According to rev-vdW-DF2, RbNa2BN2 (space group I4/mmm, #139) has an elastic stiffness constant C33 of 66.95 GPa, an elastic stiffness constant C44 of 9.41 GPa, a VRH Poisson's ratio of 0.330, a polycrystalline longitudinal sound velocity of 4.776 km/s, a polycrystalline transverse sound velocity of 2.408 km/s and a Debye characteristic temperature from elastic data of 320.4 K.

At the r2SCAN level, PdCu4 (space group P42/m, #84) shows an avg. Bader vol. (Pd) of 15.4 Å3 and an avg. Bader vol. (Cu) of 11.4 Å3.

At the r2SCAN level, Mg3Ag4 (space group I4/mmm, #139) shows an unscreened plasma frequency of 7.84 eV, a Fermi velocity v_F (rms) of 12.5 ×10⁵ m/s, a ρ·λ of 10.3 ×10⁻¹⁶ Ω m², a lowest Drude plasma frequency of 7.78 eV, a largest intraband plasma frequency of 7.96 eV and a resistivity–mean free path product along the best axis of 10.0 ×10⁻¹⁶ Ω m².

According to r²SCAN with HSE06 band edges, a missing Se atom in Mg6SeS5 (space group C2/m, #12) (optimal growth conditions for forming the defect) has a formation energy E_f of the defect with charge +2 for a Fermi level at the top of the valence band of -3.24 eV, a formation energy E_f of the defect with charge +1 for a Fermi level at the top of the valence band of -1.02 eV, a formation energy E_f of the defect with charge 0 for a Fermi level at the top of the valence band of 1.58 eV and a formation energy E_f of the defect with charge -1 for a Fermi level at the top of the valence band of 5.59 eV.